Computed values

Crystal  Symmetry  Method  Remark  Result
trigonal HfP2O6F2  P-3m1  r2SCAN+rVV10  -  dE_g/dP -33.6 meV/GPa; theoretical hydrostatic deformation potential of the gap (dE_g/dlnV) 0.59 eV; theoretical a_V (lowest direct gap) 0.59 eV; B 17.6 GPa
pyrophyllite dehydroxylate (Al2Si4O11)  -  r2SCAN+rVV10  -  dE_g/dP 26.0 meV/GPa; theoretical hydrostatic deformation potential of the gap (dE_g/dlnV) -1.12 eV; theoretical a_V (lowest direct gap) -1.12 eV; B 43.1 GPa
NiV2O6  C2/c  r2SCAN+U  -  dE_g/dP -30.9 meV/GPa; theoretical hydrostatic deformation potential of the gap (dE_g/dlnV) 2.17 eV; d ln M/d ln V -0.05; B 70.3 GPa
tetragonal SrCuTeF  P4/nmm  r2SCAN  -  dE_g/dP -19.5 meV/GPa; theoretical hydrostatic deformation potential of the gap (dE_g/dlnV) 1.09 eV; theoretical a_V (lowest direct gap) 1.09 eV; B 56.1 GPa
rhombohedral potassium iodate  R3m  r2SCAN  -  dE_g/dP -145 meV/GPa; theoretical hydrostatic deformation potential of the gap (dE_g/dlnV) 3.58 eV; theoretical a_V (lowest direct gap) 3.58 eV; B 24.7 GPa
orthorhombic TlZnP3O9  Pbcm  r2SCAN  -  dE_g/dP -55.6 meV/GPa; theoretical hydrostatic deformation potential of the gap (dE_g/dlnV) 2.02 eV; B 36.4 GPa
orthorhombic Pr2NCl3  Ibam  r2SCAN  4f levels left out  dE_g/dP -67.6 meV/GPa; theoretical hydrostatic deformation potential of the gap (dE_g/dlnV) 3.28 eV; B 48.5 GPa
orthorhombic Ba2VO4  Pnma  r2SCAN+U  -  dE_g/dP 2.2 meV/GPa; theoretical hydrostatic deformation potential of the gap (dE_g/dlnV) -0.14 eV; theoretical a_V (lowest direct gap) -0.19 eV; d ln M/d ln V 0.10; B 62.7 GPa
cubic Mg6RuO8  Fm-3m  r2SCAN  -  dE_g/dP -6.0 meV/GPa; theoretical hydrostatic deformation potential of the gap (dE_g/dlnV) 0.87 eV; theoretical a_V (lowest direct gap) 0.81 eV; d ln M/d ln V 0.08; B 146 GPa
rhombohedral thallium(I) iodate  R3m  r2SCAN  -  dE_g/dP -68.9 meV/GPa; theoretical hydrostatic deformation potential of the gap (dE_g/dlnV) 1.77 eV; theoretical a_V (lowest direct gap) 1.77 eV; B 25.7 GPa
tetragonal Ag2PtF6  P42/mnm  r2SCAN  -  dE_g/dP -41.6 meV/GPa; theoretical hydrostatic deformation potential of the gap (dE_g/dlnV) 2.09 eV; theoretical a_V (lowest direct gap) 1.98 eV; B 50.3 GPa
monoclinic Pd2SnO6  C2/m  r2SCAN+rVV10  -  dE_g/dP -2.7 meV/GPa; theoretical hydrostatic deformation potential of the gap (dE_g/dlnV) 0.15 eV; theoretical a_V (lowest direct gap) 0.10 eV; B 53.7 GPa
trigonal BaPdWO6  P312  r2SCAN  -  dE_g/dP 10.3 meV/GPa; theoretical hydrostatic deformation potential of the gap (dE_g/dlnV) -0.93 eV; theoretical a_V (lowest direct gap) -1.11 eV; B 90.8 GPa
BiFeO4  I41/a  r2SCAN+U  -  dE_g/dP 10.1 meV/GPa; theoretical hydrostatic deformation potential of the gap (dE_g/dlnV) -1.43 eV; theoretical a_V (lowest direct gap) -1.09 eV; d ln M/d ln V 0.14; B 142 GPa
tetragonal SrLaCuO4  I4mm  r2SCAN  -  dE_g/dP -3.3 meV/GPa; theoretical hydrostatic deformation potential of the gap (dE_g/dlnV) 0.49 eV; theoretical a_V (lowest direct gap) 0.49 eV; d ln M/d ln V 0.15; B 147 GPa
NaZr2(PO4)3  R-3c  r2SCAN  -  dE_g/dP 13.9 meV/GPa; theoretical hydrostatic deformation potential of the gap (dE_g/dlnV) -1.25 eV; theoretical a_V (lowest direct gap) -1.18 eV; B 89.9 GPa